{"formula": "Rh2PtSn4", "sg": "R-3m", "xc": "r2SCAN", "energy above hull [meV/atom]": 33, "cohesive energy [eV/atom]": 4.69, "states at Fermi level [per eV per atom]": 0.36, "unenhanced Sommerfeld coefficient [mJ/(mol K²)]": 5.88, "density [g/cm³]": 10.21, "formation energy with spin-orbit coupling [eV/atom]": -0.452}
{"formula": "Li5TaO5", "sg": "C2/c", "xc": "r2SCAN", "vibrational entropy (50 K) [J/(mol K)]": 9, "vibrational entropy (100 K) [J/(mol K)]": 34, "vibrational entropy (200 K) [J/(mol K)]": 107, "vibrational entropy (298 K) [J/(mol K)]": 177, "vibrational entropy (600 K) [J/(mol K)]": 338, "vibrational entropy (1000 K) [J/(mol K)]": 471}
{"formula": "TlSr2NbO6", "sg": "P21/c", "xc": "r2SCAN", "vibrational entropy (50 K) [J/(mol K)]": 22, "vibrational entropy (100 K) [J/(mol K)]": 73, "vibrational entropy (200 K) [J/(mol K)]": 171, "vibrational entropy (298 K) [J/(mol K)]": 248, "vibrational entropy (600 K) [J/(mol K)]": 406, "vibrational entropy (1000 K) [J/(mol K)]": 529}
{"formula": "Nb2TaVSn4Sb4", "sg": "I4mm", "xc": "PBEsol+DMFT", "electronic heat capacity coefficient γ [mJ/(mol K²)]": 25.78}
{"formula": "InF", "sg": "Pnma", "xc": "r2SCAN+rVV10", "energy above hull [meV/atom]": 69, "cohesive energy [eV/atom]": 3.59, "states at Fermi level [per eV per atom]": 0.07, "unenhanced Sommerfeld coefficient [mJ/(mol K²)]": 0.34, "density [g/cm³]": 5.88}
{"formula": "TiNbP2", "sg": "P-3m1", "xc": "PBEsol+DMFT", "electronic heat capacity coefficient γ [mJ/(mol K²)]": 9.408}
{"formula": "Sr(SH)I", "sg": "Pnma", "xc": "a learned potential, harmonic, at constant volume, without any electrons' part, on a structure that the potential relaxed and DFT didn't", "harmonic heat capacity at 298 K by a learned potential [J/(mol K)]": 85.2}
{"formula": "Sc4Ir2Si", "sg": "R-3m", "xc": "r2SCAN", "energy above hull [meV/atom]": 100, "cohesive energy [eV/atom]": 5.87, "states at Fermi level [per eV per atom]": 0.43, "unenhanced Sommerfeld coefficient [mJ/(mol K²)]": 7.07, "density [g/cm³]": 7.48, "formation energy with spin-orbit coupling [eV/atom]": -0.858}
{"formula": "amorphous Al77La23 oxynitride with 24% N", "xc": "r2SCAN+rVV10", "remark": "a learned potential made the glass", "vibrational entropy at 300 K [k_B per atom]": 1.95, "zero-point energy [meV/atom]": 82.4}
{"formula": "Bi-substituted Au₂Al (2 of 8 Al sites)", "xc": "r2SCAN", "remark": "it fails the test of stability", "volume change on forming from the elements [%]": 1.42, "heat of formation [eV/atom]": -0.1900, "energy above competing phases [eV/atom]": 0.0593}
{"formula": "Zr2Cr4Fe3C3", "sg": "C2/c", "xc": "r2SCAN", "energy above hull [meV/atom]": 141, "cohesive energy [eV/atom]": 5.37, "states at Fermi level [per eV per atom]": 0.51, "unenhanced Sommerfeld coefficient [mJ/(mol K²)]": 14.4, "density [g/cm³]": 6.90}
{"formula": "HfTaMo6", "sg": "Amm2", "xc": "r2SCAN", "energy above hull [meV/atom]": 63, "cohesive energy [eV/atom]": 6.08, "states at Fermi level [per eV per atom]": 0.53, "unenhanced Sommerfeld coefficient [mJ/(mol K²)]": 9.92, "density [g/cm³]": 11.84, "formation energy with spin-orbit coupling [eV/atom]": -0.076}
{"formula": "Li10PbSi2O10", "sg": "C2/m", "xc": "r2SCAN", "isochoric heat capacity (50 K) [J/(mol K)]": 44, "isochoric heat capacity (100 K) [J/(mol K)]": 129, "isochoric heat capacity (200 K) [J/(mol K)]": 297, "isochoric heat capacity (298 K) [J/(mol K)]": 398, "isochoric heat capacity (600 K) [J/(mol K)]": 515, "isochoric heat capacity (1000 K) [J/(mol K)]": 552}
{"formula": "BaSr3Sb2O", "sg": "I4mm", "xc": "r2SCAN+rVV10", "vibrational entropy (50 K) [J/(mol K)]": 44.8, "vibrational entropy (100 K) [J/(mol K)]": 119.0, "vibrational entropy (200 K) [J/(mol K)]": 221.9, "vibrational entropy (298 K) [J/(mol K)]": 287.0, "vibrational entropy (600 K) [J/(mol K)]": 406.7, "vibrational entropy (1000 K) [J/(mol K)]": 494.9}
{"formula": "TiRh2Zn", "sg": "P4/mmm", "xc": "r2SCAN", "energy above hull [meV/atom]": 41, "cohesive energy [eV/atom]": 5.07, "states at Fermi level [per eV per atom]": 0.25, "unenhanced Sommerfeld coefficient [mJ/(mol K²)]": 2.36, "density [g/cm³]": 9.50}
{"formula": "Hf2CoB2", "sg": "P4/mbm", "xc": "r2SCAN", "energy above hull [meV/atom]": 79, "cohesive energy [eV/atom]": 6.69, "states at Fermi level [per eV per atom]": 0.31, "unenhanced Sommerfeld coefficient [mJ/(mol K²)]": 3.65, "density [g/cm³]": 11.69, "formation energy with spin-orbit coupling [eV/atom]": -0.730}
{"formula": "In2Se3", "sg": "Cc", "xc": "r2SCAN+rVV10", "vibrational entropy (50 K) [J/(mol K)]": 38.5, "vibrational entropy (100 K) [J/(mol K)]": 88.5, "vibrational entropy (200 K) [J/(mol K)]": 160.0, "vibrational entropy (298 K) [J/(mol K)]": 206.5, "vibrational entropy (600 K) [J/(mol K)]": 292.0, "vibrational entropy (1000 K) [J/(mol K)]": 355.0, "expt.": "In2Se3 (hexagonal): standard entropy = 195 J/(mol K)"}
{"formula": "Ti6RhZn", "sg": "Pm-3", "xc": "r2SCAN", "energy above hull [meV/atom]": 42, "cohesive energy [eV/atom]": 4.65, "states at Fermi level [per eV per atom]": 0.82, "unenhanced Sommerfeld coefficient [mJ/(mol K²)]": 15.36, "density [g/cm³]": 5.93}
{"formula": "HfIrPdGa", "sg": "F-43m", "xc": "r2SCAN", "energy above hull [meV/atom]": 84, "cohesive energy [eV/atom]": 5.89, "states at Fermi level [per eV per atom]": 0.50, "unenhanced Sommerfeld coefficient [mJ/(mol K²)]": 4.68, "density [g/cm³]": 14.23, "formation energy with spin-orbit coupling [eV/atom]": -0.780}
{"formula": "Ca5GaGe2", "sg": "I4/mcm", "xc": "r2SCAN", "energy above hull [meV/atom]": 57, "cohesive energy [eV/atom]": 3.25, "states at Fermi level [per eV per atom]": 0.41, "unenhanced Sommerfeld coefficient [mJ/(mol K²)]": 7.76, "density [g/cm³]": 3.06}
{"formula": "BaMgGaGe2", "sg": "I-4m2", "xc": "r2SCAN", "energy above hull [meV/atom]": 50, "cohesive energy [eV/atom]": 3.34, "states at Fermi level [per eV per atom]": 0.40, "unenhanced Sommerfeld coefficient [mJ/(mol K²)]": 4.65, "density [g/cm³]": 5.23}
{"formula": "titanium aluminide (TiAl)", "sg": "P63/mmc", "xc": "PBEsol+DMFT", "electronic heat capacity coefficient γ [mJ/(mol K²)]": 6.470}
{"formula": "Pt2Ga2Al", "sg": "P-3m1", "xc": "r2SCAN", "energy above hull [meV/atom]": 29, "cohesive energy [eV/atom]": 4.92, "states at Fermi level [per eV per atom]": 0.18, "unenhanced Sommerfeld coefficient [mJ/(mol K²)]": 2.10, "density [g/cm³]": 11.44, "formation energy with spin-orbit coupling [eV/atom]": -0.771}
{"formula": "HfCrSi", "sg": "Pnma", "xc": "r2SCAN", "isochoric heat capacity (50 K) [J/(mol K)]": 14.7, "isochoric heat capacity (100 K) [J/(mol K)]": 36.9, "isochoric heat capacity (200 K) [J/(mol K)]": 59.1, "isochoric heat capacity (298 K) [J/(mol K)]": 66.9, "isochoric heat capacity (600 K) [J/(mol K)]": 72.6, "isochoric heat capacity (1000 K) [J/(mol K)]": 74.1}